At the r2SCAN level, thiospinel NiRh$_2$S$_4$ shows a first-neighbor distance r(Ni–S) of 2.19 Å and a first-neighbor distance r(Rh–S) of 2.37 Å.
According to r²SCAN+rVV10, BiSeBr (bismuth selenide bromide) (space group P6$_3$mc, hexagonal) has a first-neighbor distance r(Bi–Se) of 2.84 Å and a first-neighbor distance r(Bi–Br) of 3.07 Å.
According to r2SCAN, Ag$_2$AlBO$_4$ (space group I-4, tetragonal) has a first-neighbor distance r(B–O) of 1.48 Å, a first-neighbor distance r(Al–O) of 1.76 Å and a first-neighbor distance r(Ag–O) of 2.38 Å.
According to r²SCAN+rVV10, C$_{12}$H$_{24}$Br$_2$CaN$_6$O$_7$ (space group C2, monoclinic) has a first-neighbor distance r(H–Br) of 2.24 Å and a first-neighbor distance r(Ca–O) of 2.32 Å.
At the r²SCAN+rVV10 level, Ag$_5$ICl$_8$ (space group I-4m2, tetragonal) shows a first-neighbor distance r(Ag–Cl) of 2.44 Å and a first-neighbor distance r(I–Cl) of 2.56 Å.
According to r²SCAN+U, RbSrPu$_2$I$_8$ (space group P2/m, monoclinic) has a first-neighbor distance r(Pu–I) of 3.16 Å, a first-neighbor distance r(Sr–I) of 3.26 Å and a first-neighbor distance r(Rb–I) of 3.54 Å.
According to r2SCAN, Sc3MgAu2 (space group Pmc21) has a first-neighbor distance r(Sc–Au) of 2.71 Å and a first-neighbor distance r(Mg–Au) of 2.87 Å.
At the r2SCAN level, Mo$_3$Cr$_5$ (space group Cmmm, orthorhombic) shows a first-neighbor distance r(Mo–Cr) of 2.58 Å and a shortest Cr–Cr bond length of 2.61 Å.